HSE06 run on TlAuI2 [C2/m, monoclinic] finished: cell volume V (Z = 6) = 1154 Å³, volume per atom = 48.09 Å³
r²SCAN run on zinc metasilicate (ZnSiO3) [R3c, rhombohedral] finished: cell volume V (hexagonal axes, Z = 6) = 251.2 Å³, volume per atom = 8.372 Å³
r²SCAN run on Au5Cu [P4/mmm, tetragonal] finished: cell volume V = 99.21 Å³, number of atoms in the cell = 6
PBEsol run on strontium zinc oxide (SrZnO2) [P3121, trigonal] finished: cell volume V (Z = 3) = 179.7 Å³, volume per atom = 14.97 Å³
r²SCAN run on YPt2Cu [P4/mmm, tetragonal] finished: cell volume V (Z = 1) = 66.76 Å³
r²SCAN run on TmRu2Sb [Fm-3m, cubic] finished: cell volume V (Z = 4) = 273.0 Å³, volume per atom = 17.06 Å³
r²SCAN run on Na2MgCdAs2 [P-4m2, tetragonal] finished: cell volume V = 138.2 Å³, number of formula units Z = 1
r2SCAN+rVV10 run on Ba3Sc4O9 [R-3m] finished: cell volume V (hexagonal axes, 48 atoms) = 684.5 Å³, volume per atom = 14.26 Å³